DFT-HSE06 predicts that Cd on Ga's site next to F on N's site in wurtzite GaN (P63mc) (remark: shallow levels aren't counted) has a highest stable charge state q_max of 1 e and a lowest stable q of -1 e.
DFT-HSE06 predicts that the B_C–Ge_Si pair in 4H-SiC (remark: shallow levels aren't counted) has a highest stable charge state q_max of 1 e and a lowest stable q of -1 e.
DFT-HSE06 gives the Ti_Al–Y_Al pair in α-Al₂O₃ (R3̄c, No. 167) (remark: shallow levels aren't counted) a highest stable charge state q_max of 2 e and a lowest stable q of -2 e.
DFT-HSE06 gives the Mg_C–P_C pair in diamond (C) (remark: shallow levels aren't counted) a highest stable charge state q_max of 1 e and a lowest stable q of -1 e.
DFT-HSE06 predicts that the Na_Cd–V_Te pair in CdTe (remark: shallow levels aren't counted) has a highest stable charge state q_max of 1 e and a lowest stable q of -1 e.
DFT-HSE06 gives F on O's site next to Mg on Ga's site in beta-Ga2O3 (C2/m) (remark: shallow levels aren't counted) a highest stable charge state q_max of 1 e and a lowest stable q of 0 e.
DFT-HSE06 predicts that the Si_In–V_Ga pair in CuAu-type GaInAs₂ (long-range-ordered alloy) (remark: Si_In–v_Ga(0) may not be converged; Si_In–v_Ga can rearrange into a lower defect; shallow levels aren't counted) has a highest stable charge state q_max of 0 e.
DFT-HSE06 gives the V_Ge–Hᵢ pair in Ge (remark: shallow levels aren't counted) a highest stable charge state q_max of 0 e and a lowest stable q of -3 e.
DFT-HSE06 predicts that W on Mo's site next to interstitial H in 2H-MoS2 (P63/mmc) (remark: shallow levels aren't counted) has a highest stable charge state q_max of 1 e and a lowest stable q of -1 e.
DFT-HSE06 predicts that B on Al's site in wurtzite AlN (P63mc) (remark: shallow levels aren't counted) has a highest stable charge state q_max of 1 e and a lowest stable q of 0 e.
DFT-HSE06 predicts that the Be_B–C_N pair in hexagonal BN (remark: shallow levels aren't counted) has a highest stable charge state q_max of 1 e and a lowest stable q of -2 e.
DFT-HSE06 gives the Mo_W–V_S pair in 2H-WS₂ (remark: shallow levels aren't counted) a highest stable charge state q_max of 0 e and a lowest stable q of -1 e.